Calculated properties

With hybrid DFT (HSE06), we obtain for Al3Hf2Ti2 in P6/mmm, #191 a conventional cell volume of 125.2 Å³ and a number of formula units Z of 1.
Calculations on Ca2YAgSe4 in P2/m with r2SCAN+D3(BJ)-ATM yield a volume of the unit cell of 197.9 Å³ and a number of formula units Z of 1.
With DFT (PBEsol), we obtain for AuBiNa2 in Cmcm, #63 a unit cell volume of 418.0 Å³, a number of atoms in the cell of 16 and a volume per atom of 26.12 Å³.
With PET-OMat-S (machine-learned potential), we obtain for AsNbPTa in Imm2, #44 a unit cell volume of 135.2 Å³ and a number of formula units Z of 2.